1. RuPt [P4/nmm]: SCAN unit cell volume 56.23 Å³, number of atoms in the cell 4, volume per atom 14.06 Å³
2. GaAlSb2 [P3m1]: PBE conventional cell volume (4 atoms) 121.1 Å³
3. SiGe3O8 [Pmmm]: rigid-ion Morse (force field) unit-cell volume 109.7 Å³, number of atoms in the cell 12, volume per atom 9.142 Å³
4. CuZn2IrO6 [P21/c]: r²SCAN unit cell volume 209.2 Å³, number of atoms in the cell 20, volume per atom 10.46 Å³